Simulation summary

intermetallic Ru2MoGa [No. 225] by r2SCAN => conventional cell volume (16 atoms) 226.4 Å³
potassium tantalum oxide KTaO3 [No. 62] by PBEsol => conventional cell volume 301.2 Å³, number of formula units Z 4
yttrium zinc nickel germanide YZnNiGe2 [No. 119] by HSE06 => conventional cell volume 168.2 Å³, number of formula units Z 2
tungsten molybdenum telluride WMoTe4 [No. 187] by rev-vdW-DF2 => conventional cell volume 152.4 Å³, number of atoms in the cell 6
SbSeBr [No. 186] by r²SCAN+D4 => conventional cell volume (Z = 2) 181.1 Å³, volume per atom 30.19 Å³
HScO2 [Pa-3] by PET-OMat-S (machine-learned potential) => conventional cell volume (Z = 4) 144.2 Å³, volume per atom 9.014 Å³
tantalum molybdenum carbide TaMo2C2 [No. 164] by r2SCAN => conventional cell volume 59.30 Å³, number of formula units Z 1
ScOBr [No. 62] by r²SCAN+rVV10 => conventional cell volume (36 atoms) 721.8 Å³
orthorhombic NaMnO2 by r²SCAN+U => conventional cell volume 86.24 Å³, number of formula units Z 2, volume per atom 10.78 Å³
Zr4SO3H4Br4 [R3m] by r²SCAN+D3(BJ) => conventional cell volume (hexagonal axes, Z = 3) 784.8 Å³, volume per atom 16.35 Å³
niobium molybdenum nitride Nb5MoN6 [No. 162] by PET-MAD-S 1.6 (machine-learned potential) => conventional cell volume (Z = 1) 128.7 Å³
BaZrAs2O8 [No. 12] by SevenNet-l3i5+D3(BJ) (machine-learned potential) => conventional cell volume (Z = 2) 390.9 Å³, volume per atom 16.29 Å³
TaNb4Te2S2 [No. 8] by r2SCAN => conventional cell volume 344.3 Å³, number of atoms in the cell 18
Heusler Ru2MnGa [Fm-3m] by BLYP => conventional cell volume (16 atoms) 224.8 Å³, volume per atom 14.05 Å³
lutetium copper lead selenide LuCuPbSe3 [No. 63] by PBEsol => conventional cell volume 542.5 Å³, number of formula units Z 4, volume per atom 22.60 Å³
Sc2GeSiO7 [No. 8] by MACE-MPA-0 (machine-learned potential) => conventional cell volume (Z = 2) 271.7 Å³
Nb2VSe8S [No. 11] by r²SCAN+rVV10 => conventional cell volume 506.2 Å³, number of atoms in the cell 24
AuGa [P213] by PBEsol => conventional cell volume 140.3 Å³, number of atoms in the cell 8
CsZn2BO3Cl2 [R32] by r2SCAN => conventional cell volume (hexagonal axes) 624.6 Å³, number of atoms in the cell 27
intermetallic V4Cr5 [No. 139] by PBEsol => conventional cell volume (18 atoms) 213.1 Å³, volume per atom 11.84 Å³
strontium cadmium oxide SrCd3O4 [No. 221] by r2SCAN => conventional cell volume 112.1 Å³, number of atoms in the cell 8, volume per atom 14.02 Å³
Cu2AlBS4 [No. 42] by PBEsol => conventional cell volume (32 atoms) 509.8 Å³
SnSi4C5 [No. 156] by PBEsol => conventional cell volume 113.9 Å³, number of atoms in the cell 10, volume per atom 11.39 Å³
bismuth aluminum oxide Bi3AlO6 [No. 36] by HSE06 => conventional cell volume 618.8 Å³, number of formula units Z 4
Y2Zn5Si [Cmcm] by r²SCAN+rVV10 => conventional cell volume 571.2 Å³, number of atoms in the cell 32, volume per atom 17.85 Å³
scandium gallium nitride ScGaN2 [No. 8] by SevenNet-0 (machine-learned potential) => conventional cell volume 315.3 Å³, number of formula units Z 6
Cs2CoCl5 [P4/mmm] by r²SCAN+U+rVV10 => conventional cell volume (Z = 1) 252.0 Å³, volume per atom 31.50 Å³
calcium silver silicide CaAgSi [No. 62] by r2SCAN => conventional cell volume 248.0 Å³, number of formula units Z 4
GeSi2N4 [Pm] by r2SCAN => conventional cell volume 154.4 Å³, number of atoms in the cell 14
CaC2-type LuC2 [No. 139] by HSEsol => conventional cell volume (6 atoms) 75.00 Å³, volume per atom 12.50 Å³
GeSSe [No. 49] by r²SCAN+D3(BJ) => conventional cell volume (12 atoms) 331.4 Å³, volume per atom 27.62 Å³
silver gold oxide AgAu3O2 [No. 166] by TPSS => conventional cell volume (hexagonal axes) 321.8 Å³, number of atoms in the cell 18